Ca₂ZrO₄ (space group Pbam, no. 55), interstitial O by r²SCAN with HSE06 band edges (remark: further charges may be stable) → (0/+1) donor level above the valence band 1.03 eV, (0/+1) donor level below the conduction band 4.43 eV, (−1/0) acceptor level above the valence band 2.22 eV, (−1/0) acceptor level below the conduction band 3.25 eV, (−2/−1) double acceptor level above the valence band 2.26 eV, (−2/−1) double acceptor level below the conduction band 3.20 eV
diamond-cubic Ge (space group Fd-3m), C on Ge's site next to C on Ge's site by HSE06 → (−1/0) acceptor level above the valence band 0.52 eV, (−1/0) acceptor level below the conduction band 0.23 eV, (−2/−1) double acceptor level above the valence band 0.63 eV, (−2/−1) double acceptor level below the conduction band 0.12 eV, (−3/−2) triple acceptor level above the valence band 0.68 eV, (−3/−2) triple acceptor level below the conduction band 0.07 eV
h-boron nitride (space group P6₃/mmc, no. 194), Al-Be pair (Al_B–Be_B) by PBE0 → (0/+1) donor level above the valence band 0.42 eV, (−1/0) acceptor level above the valence band 1.60 eV
B₂CS (space group I-42d, no. 122), P at the C position by r²SCAN with HSE06 band edges → (0/+1) donor level above the valence band 2.15 eV, (0/+1) donor level below the conduction band 0.07 eV
Cu₂HgSiTe₃Se (space group Cm, no. 8), Li at the Hg position by r²SCAN+rVV10 with HSE06 band edges → (−1/0) acceptor level above the valence band 0.02 eV, (−1/0) acceptor level below the conduction band 0.68 eV
ScIn(BO3)2 (space group R-3), O vacancy by HSE06 → (0/+2) transition level above the valence band 3.05 eV, (0/+2) transition level below the conduction band 2.93 eV, (−1/0) acceptor level above the valence band 5.45 eV, (−1/0) acceptor level below the conduction band 0.53 eV, (−2/−1) double acceptor level above the valence band 5.45 eV, (−2/−1) double acceptor level below the conduction band 0.53 eV
InAlN₂ (space group Pmc2₁, no. 26), N antisite on the Al site by r²SCAN with HSE06 band edges → (0/+1) donor level above the valence band 1.48 eV, (0/+1) donor level below the conduction band 1.02 eV, (−2/0) transition level above the valence band 2.44 eV, (−2/0) transition level below the conduction band 0.07 eV
La₂MgNiO₆ (space group R-3, no. 148), Ca at the La position by HSE06 → (−1/+1) transition level above the valence band 0.48 eV, (−1/+1) transition level below the conduction band 2.20 eV